| Crystal | Symmetry | System | Functional | Remark | Result |
|---|---|---|---|---|---|
| SrCa2F6 | I4/mmm | - | HSE06 hybrid DFT | - | theoretical least direct gap 9.32 eV; theoretical band gap with spin-orbit coupling 9.16 eV |
| SrPd₅Ag₇ | Imm2 | - | r2SCAN meta-GGA | - | plasma frequency 4.19 eV; rms Fermi velocity 6.14 ×10⁵ m/s; resistivity times mean free path 18.7 ×10⁻¹⁶ Ω m²; lowest plasma frequency 3.82 eV; highest plasma frequency 4.57 eV; resistivity times mean free path along best axis 15.3 ×10⁻¹⁶ Ω m² |
| K3ScOs2O9 | P-3m1 | - | r2SCAN meta-GGA | - | nearest neighbours (Os–O) 1.87 Å; nearest neighbours (Sc–O) 2.09 Å; nearest neighbours (K–O) 2.76 Å |
| I-42d ZnSnSb2(110) on I-42d AgInTe2(110) | - | - | HSE06 hybrid DFT | not checked against measurements | valence offset (film less substrate) 0.54 eV; conduction offset (film less substrate) 0.10 eV |
| Sc₄GeTe₃ | R3m | - | r2SCAN+rVV10 | - | density 5.45 g/cm³; energy above competing phases 14 meV/atom; cohesive energy 4.84 eV/atom; states at Fermi level 0.48 per eV per atom |
| Cs₂HgSnI₄ | C2/m | - | r2SCAN+rVV10 | - | theoretical band gap 2.05 eV |
| La₂Pd₂Bi | P4/mbm | - | r2SCAN+rVV10 | - | quadrupole coupling size (Pd) 198 MHz; highest NQR line (Pd) 59.2 MHz; field gradient Vzz (Bi) -46.9 ×10²¹ V/m²; field gradient's asymmetry (Bi) 0.00; quadrupole coupling size (Bi) 479 MHz; highest NQR line (Bi) 79.8 MHz |
| Ti(N₃)Cl₃ | P-1 | - | r2SCAN+rVV10 | - | theoretical least direct gap 2.63 eV |
| LiNbO2 | P63/mmc | electrons | r2SCAN with spin–orbit coupling | - | highest power factor over relaxation time (300 K) 19 ×10¹⁰ W/(m K² s); highest power factor over relaxation time (600 K) 44 ×10¹⁰ W/(m K² s); highest power factor over relaxation time (900 K) 65 ×10¹⁰ W/(m K² s) |
| InAl5P6 | R3 | - | DFT (PBEsol) | - | lowest optical phonon at the zone centre (negative if imaginary) 80.43 cm⁻¹; mean electronic relative permittivity 8.753; long-wavelength refractive index (mean over directions) 2.959; birefringence (extraordinary less ordinary index) 0.062 |
| K₂Li₄SrGe₂₄P₂₄ | P4/m | - | HSE06 hybrid DFT | - | theoretical band gap 1.90 eV |
| Ba₂Au₄Ga₃Sn | P-4m2 | - | r2SCAN meta-GGA | - | states at the Fermi level per eV per atom of its element (Ba 5d) 0.70; states at the Fermi level per eV per atom of its element (Au 5d) 0.12; states at the Fermi level per eV per atom of its element (Ga 4s) 0.081; states at the Fermi level per eV per atom of its element (Ga 4p) 0.82; states at the Fermi level per eV per atom of its element (Sn 5s) 0.056; states at the Fermi level per eV per atom of its element (Sn 5p) 0.48 |
| GeSb₄Se₇ | P-3m1 | - | GW (G0W0 from HSE06) | - | theoretical least direct gap 0.52 eV; quasiparticle weight at valence top 0.77; quasiparticle weight at conduction bottom 0.79; theoretical band gap with spin-orbit coupling 0.42 eV; theoretical least direct gap with spin-orbit coupling 0.42 eV |
| U₂NpN₆ | C2/m | - | r2SCAN meta-GGA | - | nearest neighbours (Np–N) 2.11 Å; nearest neighbours (U–N) 2.19 Å |
| Sr₂IrPt₃In₄ | P-4m2 | - | r2SCAN meta-GGA | - | density 10.21 g/cm³; mean distance to the nearest neighbour 2.829 Å; lattice constant a 4.550 Å; lattice constant c 11.09 Å; mean distance from the In site to its first shell of neighbours 2.691 Å |
| K₂Hg₂(SO₃)Cl₄ | P2₁/m | - | r2SCAN meta-GGA | - | strongest infrared line 1001 cm-1; strongest infrared line's intensity 670 km/mol; total infrared intensity 3496 km/mol; highest polar longitudinal frequency 1195 cm-1 |